DFT results

With DFT (r2SCAN), we obtain for calcium acetylide (space group P2) a unit-cell volume (Z = 4) of 194.5 Å³.

Calculations on Ag5CrGa5Mn4Te15 (space group Cm) with DFT (r2SCAN) yield a unit cell volume of 1855 Å³ and a number of formula units Z of 2.

Calculations on L12 FePt3 (space group Pm-3m) with DFT (PBE) (remark: not the ground state) yield a cell volume V (Z = 1) of 59.88 Å³.

With DFT (r2SCAN), we obtain for PuGa (space group Pm-3m) a unit cell volume (Z = 1) of 45.66 Å³.

Calculations on ScPd8 (space group I4/mmm) with hybrid DFT (HSE06) yield a volume of the conventional unit cell (Z = 2) of 275.2 Å³.

With r2SCAN+rVV10, we obtain for Cl3H2NZn2 (space group C2) a cell volume (16 atoms) of 267.4 Å³.

With optB88-vdW, we obtain for BiBrCa2 (space group R-3m) a volume of the unit cell (hexagonal axes, Z = 3) of 397.4 Å³ and a volume per atom of 33.12 Å³.

Calculations on Cu2Se2SnTe2Zn (space group C2) with DFT (r2SCAN) yield a volume of the conventional unit cell of 412.2 Å³ and a number of atoms in the cell of 16.